Calculated properties

[r2SCAN+rVV10] samarium scandium oxide (SmScO3) in Pnma: cell volume = 251.4 Å³, number of formula units Z = 4
[DFT (r2SCAN)] Cu3AgSr4 in Pmm2: cell volume (Z = 1) = 233.3 Å³
[DFT (PBE)] YSc2N3 in P-3m1: conventional cell volume (Z = 1) = 75.53 Å³
[PBE+U] Au4OS in P-43m: cell volume V = 130.4 Å³, number of atoms in the cell = 6, volume per atom = 21.74 Å³
[DFT (PBEsol)] MgCa2Se3 in Immm: unit-cell volume (12 atoms) = 283.6 Å³
[DFT (PBEsol)] Al2PAs in P-4m2: unit cell volume = 173.3 Å³, number of formula units Z = 2, volume per atom = 21.66 Å³
[r2SCAN+D3(BJ)] Sn2Ti2S5Se3 in Pm: cell volume = 269.9 Å³, number of formula units Z = 1, volume per atom = 22.49 Å³
[DFT (r2SCAN)] HgZn3Se3Te in P3m1: volume of the unit cell (8 atoms) = 205.4 Å³